Computed values

Q: What does HSE06 hybrid DFT give for C2H6MnO6S (Fddd)?
A: The calculated direct band gap is 6.48 eV.

Q: What does r2SCAN meta-GGA give for VNi4Ru (Cmcm)?
A: The small-sphere absorption in water over the 400–700 nm range is 8.0 μm²/μm³ and the small-sphere absorption in water over the 700–1350 nm range is 2.3 μm²/μm³.

Task: estimate the HSE06 hybrid DFT result for interfacial Cu interstitial in the C49-TiSi2(021)/Si(110) contact (1.19 x 10^14 cm^-2) (remark: another sort of site lies lower; an idealized interface; the same calculation in r2SCAN failed its lab check).
Answer: n-type SBH modulation by the interfacial dopant, relative to the undoped contact -0.12 eV

Task: estimate the r²SCAN+rVV10 result for SrLa3Bi4 (P2/c).
Answer: maximum ρλ over the transport axes 40.8 ×10⁻¹⁶ Ω m²

Task: estimate the OFR2 result for NbV2Au3 (P4/mmm) (in the NbV2Rh3 lattice).
Answer: calculated E_g 0.00 eV

Task: estimate the r2SCAN meta-GGA result for LaScIrO6 (P-31c).
Answer: dE_g/dP -4.1 meV/GPa, calculated band gap volume deformation potential 0.54 eV, calculated direct-gap volume deformation potential a_V 0.76 eV, slope of ln(magnetic moment) vs. ln(volume) 0.09 and modulus of hydrostatic compression 133 GPa

Q: What does r²SCAN+rVV10 with HSE06 band edges give for a promethium-for-platinum substitution in PtTeSe4 (C2/m) (under the most favorable growth conditions for the defect)?
A: The ΔH_f (E_F = E_VBM + E_g/2) is 0.63 eV.

Task: estimate the r2SCAN meta-GGA result for Y3Cu(301) surface (Pnma).
Answer: work function Φ 3.16 eV

Task: estimate the r²SCAN+rVV10 result for C10H9ClO3 (P-1).
Answer: energy above the ground-state hull 209 meV/atom, cohesion energy 5.01 eV per atom and crystal density 1.60 g/cm^3

Task: estimate the r2SCAN meta-GGA result for UAu2Al(001) surface (Pnma) (terminated by 2 Au over UAl).
Answer: U magnetic moment (topmost sites, within atomic spheres) 2.71 μ_B

Task: estimate the r2SCAN meta-GGA result for AgCuGeSe3 (Cc).
Answer: E_f -0.26 eV per atom

Q: What does rev-vdW-DF2 give for GeP (R-3m)?
A: The DOS near E_F (about ±0.2 eV) is 0.075 states/eV per atom, the arithmetic mean of the Voigt and Reuss shear moduli is 30.28 GPa, the E_VRH is 73.00 GPa, the C11 is 138.2 GPa, the C12 is 33.13 GPa and the C13 is 11.74 GPa.

Q: What does r2SCAN meta-GGA give for K3PtF7 (P4/mbm)?
A: The average volume of potassium atoms by Bader partitioning is 19.5 Å^3, the average volume of platinum atoms by Bader partitioning is 12.1 Å^3 and the average volume of fluorine atoms by Bader partitioning is 15.2 Å^3.

Q: What does GLLB-SC give for C10H14O4Pt (P-1) (at p = 1.5 GPa)?
A: The direction-averaged hole mass m_h (harmonic mean) is 2.002 m0.

Task: estimate the r²SCAN + spin-orbit coupling result for C4H16As2N2O8 (P21/c).
Answer: r2SCAN band gap with spin-orbit coupling 5.15 eV

Task: estimate the DFT (PBEsol) result for InGaBP3 (P3m1) (+1% (0001) biaxial strain).
Answer: V/N 19.0 Å³/atom